DFT results

formula & space group & method & result \\
\hline
VMo₃Cu₄Al₄ & I4mm, #107 & PET-MAD-S 1.6 (machine-learned potential) & cell volume V (Z = 2) 332.1 Å³; volume per atom 13.84 Å³ \\
Pd₄N & Pm3̄m, #221 & DFT-PBE & cell volume V (Z = 1) 70.07 Å³ \\
A15 Ta₃Sb & - & DFT (r2SCAN) & cell volume V (8 atoms) 146.8 Å³; volume per atom 18.35 Å³ \\
TiPt3 & I4/mmm & r2SCAN+rVV10 & cell volume V 119.7 Å³; number of atoms in the cell 8; volume per atom 14.96 Å³ \\
H₅NCl₂ & Imm2, #44 & PET-OMat-S+D3(BJ) (machine-learned potential) & cell volume V (16 atoms) 217.5 Å³; volume per atom 13.59 Å³ \\
CsO & Immm, #71 & DFT (LDA) & cell volume V 191.0 Å³; number of atoms in the cell 8 \\
CrGaB₂O₆ & R3̄, #148 & WC & cell volume V (hexagonal axes) 259.6 Å³; number of atoms in the cell 30; volume per atom 8.654 Å³ \\
TiVPd₂Si₂ & P2₁/m, #11 & DFT (r2SCAN) & cell volume V (12 atoms) 173.2 Å³ \\
C₂₈H₂₂O₂S₄ & P2₁/c, #14 & r2SCAN+rVV10 & cell volume V 1172 Å³; number of atoms in the cell 112; volume per atom 10.47 Å³ \\
In₆P₃As₂Sb & P4̄m2, #115 & DFT-PBEsol & cell volume V (Z = 1) 332.9 Å³ \\
AlGaB₁₀N₁₀As₂ & P1, #1 & r2SCAN+D3(BJ)-ATM & cell volume V 299.6 Å³; number of formula units Z 1 \\
RuCuTi2 & Fm-3m & DFT (LDA) & cell volume V 219.4 Å³; number of formula units Z 4 \\